Calculated properties

- Mg1 Nd1 Pt1 (space group No. 189): r²SCAN ε2^inter(3 eV) 7.1, ε2^inter(5 eV) 7.0
- Al1 Co3 Zr2 (space group No. 194): r²SCAN ε2^inter(0.5 eV) 75, ε2^inter(0.75 eV) 57, ε2^inter(1 eV) 46, ε2^inter(1.25 eV) 43, ε2^inter(1.5 eV) 38, ε2^inter(2 eV) 27
- Sc1 Y1 (space group No. 51): r²SCAN ε2^inter(0.5 eV) 26, ε2^inter(0.75 eV) 31, ε2^inter(1 eV) 30, ε2^inter(1.25 eV) 25, ε2^inter(1.5 eV) 19, ε2^inter(2 eV) 19
- Ga1 Sn1 Zr1 (space group No. 63): r²SCAN ε2^inter(0.5 eV) 27, ε2^inter(0.75 eV) 19, ε2^inter(1 eV) 20, ε2^inter(1.25 eV) 21, ε2^inter(1.5 eV) 23, ε2^inter(2 eV) 27
- HfTiMoZn (space group P4mm): r²SCAN ε2^inter(0.5 eV) 84, ε2^inter(0.75 eV) 34, ε2^inter(1 eV) 21, ε2^inter(1.25 eV) 21, ε2^inter(1.5 eV) 21, ε2^inter(2 eV) 16
- Ge1 Ir5 Sc6 (space group No. 71): r²SCAN ε2^inter(0.5 eV) 124, ε2^inter(0.75 eV) 99, ε2^inter(1 eV) 60, ε2^inter(1.25 eV) 32, ε2^inter(1.5 eV) 19, ε2^inter(2 eV) 11
- Hf2 Pd9 Y1 (space group No. 123): r²SCAN ε2^inter(3 eV) 24, ε2^inter(5 eV) 9.1
- Mg1 Pd2 Y2 (space group No. 71): r²SCAN ε2^inter(0.5 eV) 54, ε2^inter(0.75 eV) 51, ε2^inter(1 eV) 37, ε2^inter(1.25 eV) 25, ε2^inter(1.5 eV) 18, ε2^inter(2 eV) 11
- Au1 Nb5 Ta4 (space group No. 123): r²SCAN ε2^inter(3 eV) 16, ε2^inter(5 eV) 16
- Mn4 Nb5 W1 (space group No. 123): r²SCAN ε2^inter(3 eV) 26, ε2^inter(5 eV) 17
- Al5 Mg2 Rh3 (space group No. 15): r²SCAN ε2^inter(0.5 eV) 85, ε2^inter(0.75 eV) 55, ε2^inter(1 eV) 37, ε2^inter(1.25 eV) 28, ε2^inter(1.5 eV) 22, ε2^inter(2 eV) 18
- Ag3 Ba2 Pt1 (space group No. 69): r²SCAN ε2^inter(0.5 eV) 13, ε2^inter(0.75 eV) 12, ε2^inter(1 eV) 11, ε2^inter(1.25 eV) 17, ε2^inter(1.5 eV) 15, ε2^inter(2 eV) 12
- Al4 Fe3 Zn1 (space group No. 123): r²SCAN ε2^inter(0.5 eV) 36, ε2^inter(0.75 eV) 39, ε2^inter(1 eV) 32, ε2^inter(1.25 eV) 27, ε2^inter(1.5 eV) 26, ε2^inter(2 eV) 24
- Ba2YMg2Bi4 (space group C2/m): r2SCAN+rVV10 ε2^inter(0.5 eV) 3.1, ε2^inter(0.75 eV) 2.4, ε2^inter(1 eV) 3.0, ε2^inter(1.25 eV) 3.8, ε2^inter(1.5 eV) 4.8, ε2^inter(2 eV) 12
- Ca1 Ru2 Si4 Y1 (space group No. 6): r²SCAN ε2^inter(0.5 eV) 46, ε2^inter(0.75 eV) 26, ε2^inter(1 eV) 21, ε2^inter(1.25 eV) 16, ε2^inter(1.5 eV) 15, ε2^inter(2 eV) 12
- Ca1 P1 Rh1 Sr1 (space group No. 38): r²SCAN ε2^inter(0.5 eV) 14, ε2^inter(0.75 eV) 6.2, ε2^inter(1 eV) 5.4, ε2^inter(1.25 eV) 5.8, ε2^inter(1.5 eV) 13, ε2^inter(2 eV) 17
- Ir2 O7 Sc2 (space group No. 227): r²SCAN ε2^inter(0.5 eV) 19, ε2^inter(0.75 eV) 7.5, ε2^inter(1 eV) 3.7, ε2^inter(1.25 eV) 1.2, ε2^inter(1.5 eV) 1.0, ε2^inter(2 eV) 0.12
- Co3 Ga16 La4 (space group No. 123): r²SCAN ε2^inter(3 eV) 20, ε2^inter(5 eV) 8.0
- Pd6 Sb4 Sr1 (space group No. 187): r²SCAN ε2^inter(0.5 eV) 90, ε2^inter(0.75 eV) 61, ε2^inter(1 eV) 30, ε2^inter(1.25 eV) 27, ε2^inter(1.5 eV) 18, ε2^inter(2 eV) 11
- Sc2 Se1 Te1 (space group No. 194): r²SCAN ε2^inter(0.5 eV) 62, ε2^inter(0.75 eV) 43, ε2^inter(1 eV) 24, ε2^inter(1.25 eV) 17, ε2^inter(1.5 eV) 18, ε2^inter(2 eV) 8.0
- Bi1 Mg7 (space group No. 225): r²SCAN ε2^inter(0.5 eV) 94, ε2^inter(0.75 eV) 78, ε2^inter(1 eV) 47, ε2^inter(1.25 eV) 38, ε2^inter(1.5 eV) 43, ε2^inter(2 eV) 27
- Ba2 Cu1 Pd2 (space group No. 71): r²SCAN ε2^inter(0.5 eV) 24, ε2^inter(0.75 eV) 27, ε2^inter(1 eV) 21, ε2^inter(1.25 eV) 14, ε2^inter(1.5 eV) 16, ε2^inter(2 eV) 10
- As1 La4 Si1 Te2 (space group No. 10): r2SCAN+rVV10 ε2^inter(0.5 eV) 0.68, ε2^inter(0.75 eV) 0.41, ε2^inter(1 eV) 1.6, ε2^inter(1.25 eV) 6.0, ε2^inter(1.5 eV) 7.4, ε2^inter(2 eV) 5.2
- MnNiRhSn (space group I-4m2): r²SCAN ε2^inter(0.5 eV) 21, ε2^inter(0.75 eV) 10, ε2^inter(1 eV) 8.6, ε2^inter(1.25 eV) 8.8, ε2^inter(1.5 eV) 12, ε2^inter(2 eV) 13